First-principles data

r²SCAN run on Ta₄NbMn (#123) finished: ⟨V_Bader⟩(Ta) = 17.3 Å3, ⟨V_Bader⟩(Nb) = 16.5 Å3, ⟨V_Bader⟩(Mn) = 14.6 Å3
r²SCAN run on Cu2Zn2Ga (C2/m) finished: ⟨V_Bader⟩(Cu) = 12.8 Å3, ⟨V_Bader⟩(Zn) = 12.7 Å3, ⟨V_Bader⟩(Ga) = 14.2 Å3
r²SCAN run on ZrIrBi (#216) finished: ⟨V_Bader⟩(Zr) = 15.1 Å3, ⟨V_Bader⟩(Ir) = 25.9 Å3, ⟨V_Bader⟩(Bi) = 25.9 Å3
r²SCAN run on TiPtSi (F-43m) finished: ⟨V_Bader⟩(Ti) = 9.9 Å3, ⟨V_Bader⟩(Pt) = 24.8 Å3, ⟨V_Bader⟩(Si) = 15.8 Å3
r²SCAN run on TaCoGe (Pnma) finished: ⟨V_Bader⟩(Ta) = 14.1 Å3, ⟨V_Bader⟩(Co) = 12.1 Å3, ⟨V_Bader⟩(Ge) = 15.2 Å3
r²SCAN run on Ir4Sn3Si (Pm) finished: ⟨V_Bader⟩(Ir) = 21.0 Å3, ⟨V_Bader⟩(Sn) = 16.6 Å3, ⟨V_Bader⟩(Si) = 11.1 Å3
r²SCAN run on Co₂VGe (#225) finished: ⟨V_Bader⟩(Co) = 11.8 Å3, ⟨V_Bader⟩(V) = 9.4 Å3, ⟨V_Bader⟩(Ge) = 13.9 Å3
r²SCAN run on PbAlO(BO₃) (#62) finished: ⟨V_Bader⟩(Pb) = 22.9 Å3, ⟨V_Bader⟩(Al) = 3.2 Å3, ⟨V_Bader⟩(B) = 1.6 Å3, ⟨V_Bader⟩(O) = 13.4 Å3